Calculated properties

- CaGa2Se2S2 in Cccm, electrons: r²SCAN+SOC Seebeck coefficient at 300 K and a carrier concentration of 1e+18 cm⁻³ -396 μV K⁻¹, Seebeck coefficient at 300 K and a carrier concentration of 1e+19 cm⁻³ -209 μV K⁻¹, Seebeck coefficient at 300 K and a carrier concentration of 1e+20 cm⁻³ -101 μV K⁻¹, Seebeck coefficient at 300 K and a carrier concentration of 1e+21 cm⁻³ -38 μV K⁻¹
- DyMgIn in P-62m, p-type transport: r²SCAN+SOC (remark: The undoped crystal's own electrons and holes change the coefficient by 10 μV/K or more up to 10²⁰ per cm³ at 300 K, up to 10²¹ at 600 K and up to 10²¹ at 900 K, and the second set's often at heavier doping and lower temperature too. Those values, of which some even have their sign reversed, hang on the overlap, and on giving electrons and holes the same relaxation time. r2SCAN can close a real gap. In the DFT code and without spin-orbit coupling, HSE06 gives these bands no gap) Seebeck coefficient at 300 K and a carrier concentration of 1e+18 cm⁻³ -15 μV K⁻¹, Seebeck coefficient at 300 K and a carrier concentration of 1e+19 cm⁻³ -15 μV K⁻¹, Seebeck coefficient at 300 K and a carrier concentration of 1e+20 cm⁻³ -15 μV K⁻¹, Seebeck coefficient at 300 K and a carrier concentration of 1e+21 cm⁻³ 23 μV K⁻¹
- Lu2MgGe2 in P4/mbm, p-type transport: r²SCAN+SOC (remark: The undoped crystal's own electrons and holes change the coefficient by 10 μV/K or more up to 10²¹ per cm³ at 300 K, up to 10²¹ at 600 K and up to 10²¹ at 900 K, and the second set's often at heavier doping and lower temperature too. Those values hang on the overlap, and on giving electrons and holes the same relaxation time. r2SCAN can close a real gap. HSE06 gives these bands no gap) Seebeck coefficient at 300 K and a carrier concentration of 1e+18 cm⁻³ 3 μV K⁻¹, Seebeck coefficient at 300 K and a carrier concentration of 1e+19 cm⁻³ 3 μV K⁻¹, Seebeck coefficient at 300 K and a carrier concentration of 1e+20 cm⁻³ 3 μV K⁻¹, Seebeck coefficient at 300 K and a carrier concentration of 1e+21 cm⁻³ 2 μV K⁻¹